With r2SCAN+U, we obtain for rhombohedral FeAlO3 (iron aluminum oxide) (R32, #155) a total spin moment of 0.00 μB/formula unit.
Calculations on L12 FePd3 (Pm-3m, #221) with rev-vdW-DF2 yield a magnetic moment of 4.3 μB per formula unit.
Calculations on monoclinic Bi4Fe3ScO12 (bismuth iron scandium oxide) (C2, #5) with r2SCAN yield a magnetic moment of 0.00 μB per formula unit.
Calculations on triclinic Li2Ag2Zn2GeSiO8 (P1, #1) with HSE06 yield a net magnetic moment per formula unit of 0.00 μB.
Calculations on Rh2O3(II)-type ferric oxide with vdW-DF2 (remark: other calculations of this phase find no net moment) yield a net magnetic moment of 7.82 μB per formula unit.
Calculations on tetragonal Co-Ni compound CoNi3 (I4/mmm, #139) with r2SCAN+SOC yield a magnetic moment of 3.91 μB per formula unit.
With r2SCAN+rVV10, we obtain for tetragonal PbThOS2 (P4/nmm, #129) a net magnetic moment of 0.00 μB per formula unit.
With r2SCAN, we obtain for KAgCuSe2 (I-4m2) a total magnetic moment of 0.00 μB per formula unit.
Calculations on orthorhombic BaSrCoNiO5 (Pmmm, #47) with LDA (remark: another spin order may be lower) yield a total spin moment of 3.71 μB/formula unit.
With rSCAN, we obtain for LiMnO2 (P2/c) a net moment per formula unit of 0.00 μB.
With r2SCAN, we obtain for wolframite nickel tungstate (remark: in its own antiferromagnetic order) a magnetic moment of 0.00 μB per formula unit.
With r2SCAN, we obtain for rhombohedral MnIn2SnO6 (manganese indium tin oxide) (R3, #146) (remark: other calculations of this phase find no net moment) a magnetic moment per formula unit of 5.0 μB.
With PBEsol, we obtain for h-yttrium manganite (P6_3cm, #185) (remark: in its own antiferromagnetic order) a net moment of 0.00 μB per formula unit.
With HSE06, we obtain for cubic barium nickelate (BaNiO3) (Pm-3m, #221) (remark: doubtful) a net moment of 0.00 μB per formula unit.
Calculations on cubic Np-Pd compound NpPd3 (Pm-3m, #221) with r2SCAN yield a total magnetic moment of 0.00 μB per formula unit.
Calculations on monoclinic SnTe5 (tin telluride) (C2, #5) with r2SCAN+rVV10 yield a total magnetic moment of 0.00 μB/formula unit.
Calculations on tetragonal Mn-Co-Ga compound MnCo2Ga3 (P4/mmm, #123) with PBEsol (remark: other calculations of this phase find no net moment) yield a total magnetic moment of 2.34 μB per formula unit.
With r2SCAN0, we obtain for monoclinic Sc8SnSi7O28 (Cm, #8) a magnetic moment of 0.00 μB/formula unit.
Calculations on orthorhombic GaOF (Pnma, #62) with r2SCAN yield a total magnetic moment of 0.00 μB per formula unit.
With vdW-DF3-opt2, we obtain for monoclinic PdZr2Se2S2 (Pm, #6) a magnetic moment of 0.00 μB/formula unit.
With GAM, we obtain for CoPt8 (I4/mmm) a net magnetic moment per formula unit of 5.43 μB.
With r2SCAN+D4, we obtain for triclinic P2S8 (P1, #1) a total magnetic moment of 0.00 μB/formula unit.
With r2SCAN, we obtain for alpha-LaS2 (P21/c) a magnetic moment of 0.00 μB/formula unit.
Calculations on Gd2Mo3O12 (P-421m) with r2SCAN yield a net moment per formula unit of 0.00 μB.